Formula, Space group, Method, ρ_0 × λ (∥ c) [10⁻¹⁶ Ω m²]
ZrTiSb, "P4/nmm, #129", r²SCAN, 32.29